Calculated properties

ZnRuHf6 (space group I4/mmm, no. 139) / r²SCAN / Hf–Ru nearest-neighbor distance 2.83 angstrom / Hf–Zn nearest-neighbor distance 2.83 angstrom / distance between nearest hafnium atoms 3.11 angstrom
VPuTlO6 (space group C2, no. 5) / r²SCAN / V–O nearest-neighbor distance 1.70 angstrom / Pu–O nearest-neighbor distance 1.76 angstrom / Tl–O nearest-neighbor distance 2.79 angstrom
RhCr (space group C2/m, no. 12) / r²SCAN / Cr–Rh nearest-neighbor distance 2.62 angstrom
Cu2Pd9Mg (space group P4/mmm, no. 123) / r²SCAN / Pd–Cu nearest-neighbor distance 2.71 angstrom / distance between nearest palladium atoms 2.71 angstrom / Mg–Pd nearest-neighbor distance 2.73 angstrom
Co2VNbSi2 (space group Pm, no. 6) / r²SCAN / Co–Si nearest-neighbor distance 2.29 angstrom / V–Co nearest-neighbor distance 2.31 angstrom / Nb–Co nearest-neighbor distance 2.40 angstrom
Cu3PF12 (space group Im-3m, no. 229) / r²SCAN / P–F nearest-neighbor distance 1.61 angstrom / Cu–F nearest-neighbor distance 1.88 angstrom
Co2Pd9Pt (space group P4/mmm) / r²SCAN / Co–Pd nearest-neighbor distance 2.70 angstrom / distance between nearest palladium atoms 2.71 angstrom / Pd–Pt nearest-neighbor distance 2.73 angstrom
Nb3Sc2Ge3 (space group Amm2, no. 38) / r²SCAN / Nb–Ge nearest-neighbor distance 2.67 angstrom / Sc–Ge nearest-neighbor distance 2.67 angstrom / distance between nearest niobium atoms 2.71 angstrom
Pt3YBa4O12 (space group C2/m, no. 12) / r²SCAN / Pt–O nearest-neighbor distance 1.97 angstrom / Y–O nearest-neighbor distance 2.20 angstrom / Ba–O nearest-neighbor distance 2.75 angstrom
Zn6Ag5La3 (space group Immm, no. 71) / r²SCAN / Ag–Zn nearest-neighbor distance 2.64 angstrom / La–Zn nearest-neighbor distance 3.16 angstrom
Rh2Sn3S3 (space group R-3) / r²SCAN / Rh–S nearest-neighbor distance 2.41 angstrom / Rh–Sn nearest-neighbor distance 2.55 angstrom
CdTe (space group Pbca, no. 61) / r2SCAN+rVV10 / Cd–Te nearest-neighbor distance 2.79 angstrom
La4Se2Cl3 (space group P-3m1, no. 164) / r2SCAN+rVV10 / La–Cl nearest-neighbor distance 2.95 angstrom / La–Se nearest-neighbor distance 2.95 angstrom
Ba3Ca13 (space group Amm2) / r²SCAN / distance between nearest calcium atoms 3.87 angstrom / Ba–Ca nearest-neighbor distance 3.99 angstrom
CsWF7 (space group Pa-3) / r²SCAN / W–F nearest-neighbor distance 1.88 angstrom / Cs–F nearest-neighbor distance 3.07 angstrom
Al2PdRu (space group Fm-3m, no. 225) / r²SCAN / Pd–Al nearest-neighbor distance 2.60 angstrom / Ru–Al nearest-neighbor distance 2.60 angstrom
Tb3ReB7 (space group Cmcm) / r²SCAN / distance between nearest boron atoms 1.75 angstrom / Re–B nearest-neighbor distance 2.33 angstrom / Tb–B nearest-neighbor distance 2.66 angstrom
Cu2Rh2Fe (space group R-3m, no. 166) / r²SCAN / Fe–Cu nearest-neighbor distance 2.47 angstrom / Fe–Rh nearest-neighbor distance 2.53 angstrom
CuCsBrF2 (space group Cmcm, no. 63) / r2SCAN+U / Cu–F nearest-neighbor distance 1.81 angstrom / Cu–Br nearest-neighbor distance 2.83 angstrom / Cs–F nearest-neighbor distance 2.97 angstrom
Hf5ZnIn4 (space group P4/mmm) / r²SCAN / Hf–Zn nearest-neighbor distance 2.87 angstrom / distance between nearest hafnium atoms 3.09 angstrom / distance between nearest indium atoms 3.09 angstrom
Pt8Nb (space group I4/mmm, no. 139) / r²SCAN / distance between nearest platinum atoms 2.73 angstrom / Nb–Pt nearest-neighbor distance 2.76 angstrom
Al5PtCe (space group P4/mmm, no. 123) / r²SCAN / Pt–Al nearest-neighbor distance 2.57 angstrom / distance between nearest aluminum atoms 2.76 angstrom / Ce–Al nearest-neighbor distance 3.02 angstrom
Cu4CaSi3 (space group P4/mmm, no. 123) / r²SCAN / distance between nearest silicon atoms 2.34 angstrom / Cu–Si nearest-neighbor distance 2.38 angstrom / Ca–Si nearest-neighbor distance 3.07 angstrom
SnThCs2Te4 (space group P2/m, no. 10) / r2SCAN+rVV10 / Th–Te nearest-neighbor distance 3.11 angstrom / Sn–Te nearest-neighbor distance 3.20 angstrom / Cs–Te nearest-neighbor distance 3.77 angstrom
InAu4Y5 (space group P4/mmm, no. 123) / r²SCAN / Y–Au nearest-neighbor distance 3.07 angstrom / Y–In nearest-neighbor distance 3.27 angstrom
MnAcFrSe3 (space group Cmcm, no. 63) / r2SCAN+rVV10 / Mn–Se nearest-neighbor distance 2.50 angstrom / Ac–Se nearest-neighbor distance 3.09 angstrom / Fr–Se nearest-neighbor distance 3.75 angstrom
CuFrS (space group Cmcm, no. 63) / r2SCAN+rVV10 / Cu–S nearest-neighbor distance 2.14 angstrom / Fr–S nearest-neighbor distance 3.55 angstrom
Hg3B2O6 (space group R-3c, no. 167) / r2SCAN+rVV10 / B–O nearest-neighbor distance 1.37 angstrom / Hg–O nearest-neighbor distance 2.03 angstrom
Au3Sb2 (space group R-3m, no. 166) / r²SCAN / distance between nearest gold atoms 2.79 angstrom / Au–Sb nearest-neighbor distance 2.79 angstrom
Ba6Ge2Bi (space group Immm, no. 71) / r²SCAN / distance between nearest germanium atoms 2.62 angstrom / Ba–Ge nearest-neighbor distance 3.34 angstrom / Ba–Bi nearest-neighbor distance 3.63 angstrom
AlMnCl6 (space group C2, no. 5) / r2SCAN+U+rVV10 / Al–Cl nearest-neighbor distance 2.29 angstrom / Mn–Cl nearest-neighbor distance 2.29 angstrom
CuBa2 (space group I4/mmm, no. 139) / r2SCAN+rVV10 / Ba–Cu nearest-neighbor distance 3.35 angstrom